{"formula": "TiSi(010)/Si(110) contact with Al dopant atoms on interfacial Si sites", "case": "1.59×10¹⁴ per cm²", "xc": "HSE06", "remark": "the contact is strongly strained; the reference site may not be converged; an idealized interface; the same calculation in r2SCAN failed its lab check", "impurity energy at the interface relative to the Si interior [eV]": -1.60, "segregation energy from bulk TiSi [eV]": -1.42, "solute partitioning energy from silicon into TiSi [eV]": -0.18}
{"formula": "Bi1 Se5 Sr2 Y1", "sg": "C2/m", "case": "no spin", "xc": "r²SCAN", "formation energy from the elements [eV per atom]": -1.8}
{"formula": "lanthanum oxyselenide", "sg": "P63/mmc", "xc": "r²SCAN", "vibrational contribution to the free energy at 50 K [meV atom⁻¹]": 40, "vibrational contribution to the free energy at 100 K [meV atom⁻¹]": 37, "vibrational contribution to the free energy at 200 K [meV atom⁻¹]": 21, "vibrational contribution to the free energy at 298 K [meV atom⁻¹]": -5, "vibrational contribution to the free energy at 600 K [meV atom⁻¹]": -125, "vibrational contribution to the free energy at 1000 K [meV atom⁻¹]": -343}
{"formula": "MgSnHg2S4", "sg": "Cm", "xc": "HSE06", "formation energy from the elements [eV per atom]": -0.5}
{"formula": "HfTi4Ni", "sg": "P4/mmm", "xc": "r²SCAN", "plasma energy [eV]": 3.62, "rms band velocity at the Fermi level [×10⁵ m/s]": 2.84, "ρ0 × λ [×10⁻¹⁶ Ω m²]": 11.3, "lowest plasma frequency ωp [eV]": 3.11, "largest principal plasma frequency [eV]": 3.85, "resistivity–mean free path product along the best axis [×10⁻¹⁶ Ω m²]": 9.87}
{"formula": "ordered Mg0.5Cd0.5Te", "sg": "Pmn21", "case": "electrons", "xc": "HSE06 + spin-orbit coupling", "peak τ-scaled power factor σS²/τ at 900 K under the constraint abs(S) ≥ 100 μV K⁻¹ [×10¹⁰ W/(m K² s)]": 7.8}
{"formula": "In3 Sn1", "sg": "Immm", "xc": "r²SCAN", "width of the hyperbolic region [eV]": 0.00, "avg. Im ε_inter for λ from 800 to 2500 nm": 72}
{"formula": "As2 Cu1 K5", "sg": "R-3m", "xc": "r2SCAN+rVV10 shifted to the HSE06 gap", "calculated E_onset − Eg [eV]": 0.68, "optical absorption edge at 10 μm⁻¹ (direct transitions only) [eV]": 2.53, "linear absorption coefficient (direct transitions, 589 nm) [per μm]": 0.91, "ideal solar conversion efficiency of a 0.5 micron thick PV cell without phonon-assisted absorption [%]": 15.7}